Simulation summary

Crystal	Space group	Theory	Remark	Result
F3 Mn2 O1	C2/m	r2SCAN+rVV10	-	volume of the conventional unit cell (24 atoms) 283.2 Å³
Cu1 Fe1 Se2	P-42m	GGA-PBEsol	not the ground state	unit-cell volume 147.5 Å³; number of formula units Z 2; volume per atom 18.44 Å³
Ag1 Pd1 Sn4	P4/mmm	HSE	-	volume of the conventional unit cell 144.2 Å³; number of formula units Z 1
Se1 Sn1 Te1 Zn1	Pm	optB88-vdW	-	volume of the conventional unit cell (Z = 1) 125.6 Å³
Cd4SiS6	Cc	SevenNet-l3i5 (machine-learned potential)	-	volume of the conventional unit cell 1066 Å³; number of formula units Z 4
Pt	Fm-3m	r²SCAN	-	unit cell volume 61.21 Å³; number of atoms in the cell 4
Au2 Cs3 I1	Immm	GGA-PBEsol	-	cell volume V (Z = 2) 589.1 Å³
Mg1 Se4 Te1 Zn4	Imm2	r²SCAN	-	conventional cell volume 491.2 Å³; number of formula units Z 2
Nb1 O3 Sr1	P4/mbm	SevenNet-0 (machine-learned potential)	-	volume of the unit cell 135.9 Å³; number of formula units Z 2
Au6 In1 Sb1	I4/mmm	HSE	-	unit cell volume 306.9 Å³; number of formula units Z 2; volume per atom 19.18 Å³
cubic perovskite SrRuO3	-	GGA-PBEsol	-	unit-cell volume (Z = 1) 59.87 Å³
Al1 V5	C2/m	PET-OMat-S (machine-learned potential)	-	unit cell volume 165.6 Å³; number of formula units Z 2
Bi1 In4	Cmce	r²SCAN	-	unit cell volume (20 atoms) 599.1 Å³
O4 P1 V1	I4_1/amd	GGA-PBEsol	-	conventional cell volume (24 atoms) 232.8 Å³
C2 S1 Se2 Ta4 Te1	Cm	r2SCAN+D3(BJ)	-	unit cell volume 352.6 Å³; number of formula units Z 2; volume per atom 17.63 Å³
Al2 In1 Mn1 S8 Zn2	C2/m	GGA-PBEsol	-	conventional cell volume 519.3 Å³; number of formula units Z 2; volume per atom 18.55 Å³
NbVInC	P-3m1	r²SCAN	-	unit cell volume (Z = 2) 117.1 Å³; volume per atom 14.64 Å³
CoGa2TiO6	Pnnm	r2SCAN+U	-	cell volume V 209.0 Å³; number of atoms in the cell 20
Rb4B4Se9S3	P1	r²SCAN	-	unit cell volume 535.2 Å³; number of formula units Z 1
HgSnSe	Cmme	GGA-PBEsol	-	unit cell volume (Z = 4) 307.5 Å³
Hf2GaBi3	P-4m2	GGA-PBEsol	-	cell volume V (Z = 1) 140.9 Å³
Si2N2O	Cmc21	r²SCAN	-	conventional cell volume (Z = 4) 237.5 Å³
Ir3 Pd3 Sc1 Y5	Imm2	GGA-PBEsol	-	conventional cell volume (Z = 2) 466.6 Å³
In4 Sc3 Si2	P-62m	HSE	-	unit cell volume 189.8 Å³; number of atoms in the cell 9; volume per atom 21.09 Å³
Ga3 Li2 Na1 S3 Se3	P31m	GGA-PBE	-	conventional cell volume 230.6 Å³; number of atoms in the cell 12
Ir2 Mg2 Sc1	Cmmm	r²SCAN	-	unit cell volume 179.4 Å³; number of formula units Z 2; volume per atom 17.94 Å³
Li2Al2SeSCl4	P2	r2SCAN+rVV10	-	unit-cell volume 236.2 Å³; number of formula units Z 1
As2 Ga2 Sr1	P2/m	r2SCAN+rVV10	-	volume of the unit cell 481.0 Å³; number of formula units Z 4
Al1 Ir2 Zn1	Fm-3m	vdW-DF-cx	-	cell volume V 216.4 Å³; number of formula units Z 4
Al2 Ni2 O5	C2/m	r2SCAN+U	-	cell volume 167.8 Å³; number of formula units Z 2
Sr2Ni3O5	Immm	MACE-MPA-0 (machine-learned potential)	-	conventional cell volume 257.4 Å³; number of atoms in the cell 20
Ga1 In1 P2	Amm2	PET-OMAD-S+D3(BJ) (machine-learned potential)	-	conventional cell volume 705.5 Å³; number of formula units Z 8; volume per atom 22.05 Å³